Computed values

crystal & symmetry & method & remark & result \\
\hline
Sb4Te4Se3S & P1, #1 & DFT (PBEsol) & - & volume of the unit cell 346.5 Å³; number of formula units Z 1 \\
chalcopyrite copper indium diselenide & I-42d, #122 & DFT-LDA & - & volume of the unit cell 378.2 Å³; number of formula units Z 4 \\
Ge2Au2Te5 & P-3m1, #164 & rev-vdW-DF2 & - & volume of the unit cell 231.5 Å³; number of atoms in the cell 9 \\
ZnSc4P4S & R3m, #160 & MACE-MPA-0 (machine-learned potential) & - & volume of the unit cell (hexagonal axes, 30 atoms) 757.7 Å³ \\
LuPb3 & I4/mmm, #139 & r2SCAN meta-GGA & - & volume of the unit cell (Z = 2) 226.7 Å³ \\
Cd3Be3S5Se & P3m1, #156 & r2SCAN meta-GGA & - & volume of the unit cell 241.6 Å³; number of atoms in the cell 12; volume per atom 20.13 Å³ \\
CaMgMo2O8 & P2 & r2SCAN meta-GGA & - & volume of the unit cell 143.1 Å³; number of formula units Z 1 \\
LuAu2 & I4/mmm & optB88-vdW & - & volume of the unit cell 121.0 Å³; number of atoms in the cell 6; volume per atom 20.17 Å³ \\
YMnFeGe2 & I-4m2, #119 & DFT-LDA & - & volume of the unit cell 153.4 Å³; number of atoms in the cell 10; volume per atom 15.34 Å³ \\
BaCd2PbBi & Cmcm, #63 & r2SCAN meta-GGA & - & volume of the unit cell (20 atoms) 640.8 Å³ \\
Mg12S10TeSe & C2, #5 & PET-OMAD-S (machine-learned potential) & - & volume of the unit cell (48 atoms) 1132 Å³ \\
Heusler Ni2MnSb & Fm-3m, #225 & r2SCAN meta-GGA & - & volume of the unit cell (Z = 4) 219.2 Å³ \\
Li3YI6 (lithium yttrium iodide) & C2, #5 & r2SCAN+rVV10 & - & volume of the unit cell 657.0 Å³; number of formula units Z 2 \\
AuGa3 & Fm-3m & DFT (PBEsol) & - & volume of the unit cell (Z = 4) 279.4 Å³ \\
FeSn2F7 & Cmcm, #63 & r2SCAN+U+rVV10 & - & volume of the unit cell 676.0 Å³; number of formula units Z 4; volume per atom 16.90 Å³ \\
UAsSe & P4/nmm, #129 & r2SCAN meta-GGA & - & volume of the unit cell 139.1 Å³; number of atoms in the cell 6; volume per atom 23.19 Å³ \\
Zr4MoCN4 & Imm2, #44 & MACE-MPA-0 (machine-learned potential) & - & volume of the unit cell (Z = 2) 239.9 Å³ \\
Cd5ZnSe4Te2 & P3m1, #156 & r2SCAN meta-GGA & - & volume of the unit cell 358.8 Å³; number of atoms in the cell 12 \\
Sc2MgZn3 & P-3m1, #164 & r2SCAN meta-GGA & - & volume of the unit cell 214.2 Å³; number of formula units Z 2; volume per atom 17.85 Å³ \\
Ta2NbSi2 & P4/mbm, #127 & r2SCAN meta-GGA & - & volume of the unit cell (10 atoms) 157.3 Å³ \\
Co5PtNi2 & I4/mmm, #139 & HSEsol & doubtful: the run may have ended in a false, metastable or unconverged electronic or spin state & volume of the unit cell 182.8 Å³; number of atoms in the cell 16 \\
NbMoS2Se2 & P3m1, #156 & DFT-LDA & - & volume of the unit cell (Z = 2) 228.6 Å³ \\
cubic Na3Sb & Fm-3m & vdW-DF3-opt1 & - & volume of the unit cell (16 atoms) 409.3 Å³; volume per atom 25.58 Å³ \\
Y2RhSi2 & C2/m, #12 & r2SCAN meta-GGA & - & volume of the unit cell (Z = 4) 392.6 Å³ \\